When RbY2AsS2 (space group P-3m1) is calculated with r²SCAN+rVV10, the net spin moment is 0.00 μB per atom. We ran r²SCAN+D4 on WMoSe4 (space group P-6m2) and found that its average volume per atom is 22.6 Å³/atom. When ordered In$_{0.8}$Al$_{0.2}$N (space group R-3m, No. 166) is calculated with PBEsol (remark: doubtful), the hole eff. mass (directional harmonic avg.) is 0.616 m_0. We ran r2SCAN on lithium niobate-type zinc metagermanate and found that its mass per unit volume is 6.52 g/cm³, its energy relative to competing phases is 75 meV atom⁻¹ and its E$_{coh}$ is 4.47 eV atom⁻¹. When ZrBe$_2$H (space group P-6m2, No. 187) is calculated with PBE, the bulk modulus B is 131 GPa. When a 4H-SiC crystal grown in hydrogen (10^−1 bar, 2200 °C, anion share 1) with Al incorporated at 10^20.5 cm⁻³ and then heat-treated at 1200 °C is calculated with HSE06 defect energies in mass action (remark: hydrogen from H2 or its compound with the anion, whichever gives it the lower chemical potential), the log10 of the free hole concentration p in cm⁻³ is 19.75 and the chemical-potential supersaturation is 0.206 eV. When LuPbBi (space group P4/nmm, No. 129) is calculated with r²SCAN+rVV10, the net spin moment is 0.00 μB per atom. Experiment gives MoSe2 (P63/mmc) a band gap of 1.1 eV (2H, indirect). We ran HSE06 on 2H-molybdenum diselenide and found that its computed band gap E$_g$ is 1.39 eV. When LaSb$_2$Te (space group Cmcm, No. 63) is calculated with r2SCAN, the mass per unit volume is 6.59 g/cm³, the E$_{coh}$ is 3.74 eV atom⁻¹ and the electronic density of states at the Fermi level N(E$_F$) is 0.395 per eV per atom. When TlTaCl$_6$ (space group P-31c, No. 163) is calculated with PBE, the formation energy from the elements is -1.36 eV atom⁻¹. We ran PBE on NiMo (space group Pm-3m, No. 221) (remark: doubtful) and found that its average Fermi velocity is 3.167 10⁵ m/s. We ran PBE on In$_2$WO$_6$ (space group P4$_2$/mnm, No. 136) (biaxially strained by +1% in the (001) plane) and found that its lowest zone-center optical phonon frequency (negative if imaginary) is 56.55 cm^-1. When Ti7Ta2C6 (space group R-3) is calculated with r2SCAN (remark: the magnetic order is undecided), the largest atom-resolved magnetic moment is 0.14 Bohr magnetons, the μ_0M_s is 0.10 T, the spin polarization ratio at the Fermi energy (absolute value) is 38 % and the energetic preference for ferromagnetism over the lowest-lying alternative ordering is 1 meV per magnetic atom. When Sc$_3$Cr$_2$Si$_3$ (space group Cmcm, No. 63) is calculated with r2SCAN, the mass per unit volume is 3.86 g/cm³, the E$_{coh}$ is 4.76 eV atom⁻¹ and the electronic density of states at the Fermi level N(E$_F$) is 0.34 per eV per atom. When CoFeS$_2$ (space group I-42d, No. 122) is calculated with r2SCAN, the computed smallest direct gap is 0.52 eV. We ran r2SCAN on Na$_2$Hg$_3$SnBi$_4$ (space group Cm, No. 8) and found that its formation energy from the elements is -0.08 eV atom⁻¹.